Calculations on rhombohedral CuFe₂Rh₃S₈ (space group R3m) with DFT (r2SCAN) yield a percent change in lattice parameter a per 1% change in volume of 0.28 and a percent change in lattice parameter c per 1% change in volume of 0.44.
With DFT (r2SCAN), we obtain for hexagonal YRh₃Si₂ (space group P6/mmm) a percent change in lattice parameter a per 1% change in volume of 0.38 and a percent change in lattice parameter c per 1% change in volume of 0.23.